First-principles data

formula & symmetry & functional & result \\
\hline
intermetallic CoAl₃ & P3̄m1 & SevenNet-l3i5 (machine-learned potential) & volume of the conventional unit cell (Z = 1) 57.67 Å³ \\
Sr₂SiGeN₄ & I4̄ & TM & volume of the conventional unit cell 218.1 Å³; number of atoms in the cell 16 \\
Au₄InTlK₂I₈ & P222 & WC & volume of the conventional unit cell 550.8 Å³; number of formula units Z 1 \\
TaSnS₄ (tantalum tin sulfide) & P2/m & r²SCAN+D3(BJ)-ATM & volume of the conventional unit cell 133.0 Å³; number of formula units Z 1 \\
Ga8Sb3As5 & I-4m2 & DFT-r2SCAN & volume of the conventional unit cell (32 atoms) 799.4 Å³ \\
ScInS2 & R3m & DFT-PBEsol & volume of the conventional unit cell (hexagonal axes) 258.4 Å³; number of atoms in the cell 12 \\
ReSSe & P6₃mc & optB88-vdW & volume of the conventional unit cell 115.2 Å³; number of atoms in the cell 6 \\
ScPdP (scandium palladium phosphide) & P6̄2m & PET-OMAD-S (machine-learned potential) & volume of the conventional unit cell 138.9 Å³; number of formula units Z 3 \\
intermetallic Ti₃Mo₅ & Im3̄m & DFT-PBEsol & volume of the conventional unit cell 243.9 Å³; number of formula units Z 2 \\
Bi₂MnTe₄ (bismuth manganese telluride) & R3̄m & revTPSS & volume of the conventional unit cell (hexagonal axes, 21 atoms) 665.3 Å³ \\
intermetallic SrLaPd₂ & P4/mmm & GAM & volume of the conventional unit cell 110.0 Å³; number of atoms in the cell 4; volume per atom 27.49 Å³ \\
GaInBSb₃ & Cc & DFT (LDA) & volume of the conventional unit cell (Z = 4) 609.3 Å³; volume per atom 25.39 Å³ \\
SnZrS₄ (tin zirconium sulfide) & P2/m & PET-MAD-S 1.6+D3(BJ) (machine-learned potential) & volume of the conventional unit cell 138.0 Å³; number of atoms in the cell 6 \\
Mg6ZnSn & Amm2 & DFT-r2SCAN & volume of the conventional unit cell (16 atoms) 342.1 Å³ \\
TaNbP2 & C2 & DFT-PBE & volume of the conventional unit cell 382.4 Å³; number of atoms in the cell 24 \\
Hf₂Ta₂O₉ (hafnium tantalum oxide) & P1̄ & DFT-HSE06 & volume of the conventional unit cell 264.9 Å³; number of atoms in the cell 26 \\